{"compound": "trigonal LuRh₃CdIn", "space_group": "P3m1", "method": "GGA-PBE", "density [g/cm³]": 11.30, "energy above competing phases [meV/atom]": -13, "cohesive energy [eV/atom]": 4.63, "states at Fermi level [per eV per atom]": 0.26}
{"compound": "L12 PdCu₃", "method": "GGA-PBEsol", "density [g/cm³]": 10.08, "mean distance to the nearest neighbour [Å]": 2.586, "lattice constant a [Å]": 3.657, "mean distance from the Pd site to its 12 nearest neighbours [Å]": 2.586, "expt.": "a = 3.722 Å (L1_2)"}
{"compound": "Ac2BeSnO6", "space_group": "R-3", "method": "r²SCAN", "density [g/cm³]": 9.13, "energy above competing phases [meV/atom]": 138, "cohesive energy [eV/atom]": 5.99}
{"compound": "orthorhombic VAu₅Ga₂", "space_group": "Pmc2₁", "method": "r²SCAN", "density [g/cm³]": 14.34, "cohesive energy [eV/atom]": 3.54, "states at Fermi level [per eV per atom]": 0.36}
{"compound": "RbGeCl3", "space_group": "P21/m", "method": "r2SCAN+rVV10", "density [g/cm³]": 2.97, "energy above competing phases [meV/atom]": -28, "cohesive energy [eV/atom]": 3.33}
{"compound": "rhombohedral Cs₂Au₃S₂Cl", "space_group": "R3̄m", "method": "GGA-PBE", "density [g/cm³]": 5.56, "cohesive energy [eV/atom]": 3.11}
{"compound": "PbLuCuS3", "space_group": "R3m", "method": "r2SCAN+rVV10", "density [g/cm³]": 6.94, "energy above competing phases [meV/atom]": 64, "cohesive energy [eV/atom]": 4.73, "expt.": "PbLuCuS3 (phase not stated): density 7.124 g/cm³ (orthorhombic, calculated from X-ray cell)"}
{"compound": "Nb3Co6Ga2Si", "space_group": "Immm", "method": "r²SCAN", "density [g/cm³]": 8.61, "energy above competing phases [meV/atom]": 24, "cohesive energy [eV/atom]": 5.21, "states at Fermi level [per eV per atom]": 0.13}
{"compound": "TiCoNi2", "space_group": "P4/mmm", "method": "r²SCAN", "density [g/cm³]": 8.18, "energy above competing phases [meV/atom]": 34, "cohesive energy [eV/atom]": 5.02, "states at Fermi level [per eV per atom]": 0.43}
{"compound": "SrAuSF", "space_group": "Cmme", "method": "r2SCAN+rVV10", "density [g/cm³]": 7.22, "energy above competing phases [meV/atom]": -25, "cohesive energy [eV/atom]": 4.71}
{"compound": "KRh2GeP", "space_group": "Pnma", "method": "r2SCAN+rVV10", "density [g/cm³]": 5.65, "energy above competing phases [meV/atom]": -15, "cohesive energy [eV/atom]": 4.72, "states at Fermi level [per eV per atom]": 0.23}
{"compound": "orthorhombic K₂Te₅", "space_group": "Cmce", "method": "r2SCAN+rVV10", "density [g/cm³]": 4.61, "energy above competing phases [meV/atom]": 30, "cohesive energy [eV/atom]": 2.64}